| compound | space group | functional | result |
|---|---|---|---|
| triclinic C₃₂H₃₀Fe₂N₄O₂ | P1̄ | r2SCAN+rVV10 | hole effective mass mh* at 14° to the [101̄] axis 42 m0 |
| Cs2Ac2NpS6 | C2/m | r2SCAN+rVV10 | mh* along b 3.4 m0; hole band mass in a direction inclined at 3° to [100] 5.2 m0; mh* (3° from c*) 37 m0 |
| C22H14N8O14 | P-1 | r2SCAN+rVV10 | hole mass mh at 4° off the b-axis 3.3 m0; effective mass of holes at 8° to the bc-plane normal 16 m0 |
| orthorhombic BeGdRbS₃ | Cmcm | r2SCAN+rVV10 | m*h,a 0.40 m0; mh* along b 6.1 m0; m*h,∥c 13 m0 |
| Cs4Pr3DyS8 | R-3m | r2SCAN+rVV10 | hole effective mass in the ab plane 0.75 m0; m*h,∥c 3.8 m0 |
| tetragonal Cr₂La₂SrO₇ | I4/mmm | r2SCAN+U | hole effective mass in the ab plane 2.3 m0; m*h,∥c 24 m0 |
| Sr4Ta2O9 | Pbcn | DFT (r2SCAN) | mh* along b 9.9 m0; m*h,a 13 m0; m*h,∥c 28 m0 |
| h-InTbO₃ | - | DFT (r2SCAN) | hole effective mass in the ab plane 3.9 m0; m*h,∥c 1.6 m0 |
| monoclinic CrNaGeSe₃ | P2₁/m | r2SCAN+rVV10 | mh* along b 0.44 m0; hole effective mass at 3° from the c axis 0.71 m0; effective mass of holes at 3° to the bc-plane normal 2.5 m0 |
| monoclinic Ba₂GeO₄ | P2₁/c | DFT (r2SCAN) | hole band mass in a direction inclined at 5° to [100] 8.7 m0; mh* along b 24 m0; mh* (5° from c*) 24 m0 |
| tetragonal Ti₃K₅F₁₄ | P4/mnc | r2SCAN+U | hole effective mass in the ab plane 42 m0 |
| tetragonal K₂CsSbS₄ | I4̄2m | r2SCAN+rVV10 | hole effective mass in the ab plane 5.2 m0; m*h,∥c 3.7 m0 |
| triclinic C₁₅H₁₃NO₂ | P1̄ | r2SCAN+rVV10 | hole effective mass mh* at 24° to the [111] axis 2.8 m0; hole effective mass mh* at 21° to the [11̄1̄] axis 4.5 m0 |
| Ba2SrRhO6 | C2/m | DFT (r2SCAN) | hole band mass in a direction inclined at 5° to [100] 5.5 m0; mh* along b 9.9 m0; mh* (5° from c*) 13 m0 |
| monoclinic LaNaI₄ | P2/m | r2SCAN+rVV10 | effective mass of holes at 5° to the bc-plane normal 0.63 m0; mh* along b 2.3 m0; hole effective mass at 5° from the c axis 3.1 m0 |
| C10H8Cl2O4 | P-1 | r2SCAN+rVV10 | mh* (10° from c*) 6.5 m0; hole effective mass mh* at 16° to the [11̄0] axis 11 m0; hole effective mass mh* at 9° to the [110] axis 15 m0 |
| monoclinic NiCaSi₄O₁₀ | P2 | r2SCAN+U | hole band mass in a direction inclined at 5° to [100] 7.8 m0; mh* (5° from c*) 9.6 m0 |
| monoclinic SnLaCsSe₃ | P2₁/m | r2SCAN+rVV10 | mh* along b 0.45 m0; hole effective mass mh* at 2° to the [101] axis 4.1 m0; hole effective mass mh* at 12° to the [101̄] axis 41 m0 |
| RbPtH2Cl8 | P-1 | r2SCAN+rVV10 | hole effective mass mh* at 14° from the b* axis 3.0 m0; hole effective mass mh* at 18° to the [101] axis 5.2 m0; hole effective mass mh* at 14° to the [101̄] axis 6.8 m0 |
| BaTa2S6 | C2/m | r2SCAN+rVV10 | m*h,a 0.61 m0; mh* along b 0.74 m0; hole effective mass perpendicular to the ab plane 1.0 m0 |
| orthorhombic RhCsF₅ | Imma | DFT (r2SCAN) | m*h,a 2.7 m0; mh* along b 5.6 m0 |
| tetragonal InRb₄AsCl₁₂ | P4/mmm | r2SCAN+rVV10 | hole effective mass in the ab plane 1.4 m0 |
| rhombohedral FrSbF₆ | R3̄ | DFT (r2SCAN) | hole effective mass in the ab plane 13 m0; m*h,∥c 24 m0 |
| tetragonal Gd₂Ba₂O₅ | P4mm | DFT (r2SCAN) | hole effective mass in the ab plane 0.68 m0 |
| orthorhombic Nb₂K₄S₁₁ | Pca2₁ | r2SCAN+rVV10 | mh* along b 3.0 m0; m*h,∥c 18 m0 |
| monoclinic RhK₃F₆ | C2/m | DFT (r2SCAN) | mh* along b 36 m0; hole band mass in a direction inclined at 4° to [100] 40 m0 |
| monoclinic ordered SiTe₁.₅S₀.₅ | Cm | r2SCAN+rVV10 | mh* along b 1.1 m0; hole effective mass at 28° from the c axis 1.2 m0; effective mass of holes at 28° to the bc-plane normal 2.7 m0 |
| monoclinic SnTlKSe₂ | C2/m | r2SCAN+rVV10 | hole effective mass at 12° from the c axis 0.98 m0; mh* along b 1.6 m0; effective mass of holes at 12° to the bc-plane normal 2.2 m0 |
| Na5NiO2(CO3) | Pmm2 | r2SCAN+U | mh* along b 33 m0 |
| C6H16Cl2CuN8O2S2 | P21/c | r2SCAN+rVV10 | mh* (11° from c*) 5.6 m0; mh* along b 11 m0; hole band mass in a direction inclined at 11° to [100] 11 m0 |
| Y7CoCl12 | R-3 | r2SCAN+rVV10 | hole effective mass in the ab plane 1.8 m0; m*h,∥c 4.4 m0 |
| orthorhombic RuRbCl₆ | Cccm | r2SCAN+rVV10 | m*h,∥c 2.2 m0; m*h,a 2.8 m0; mh* along b 7.2 m0 |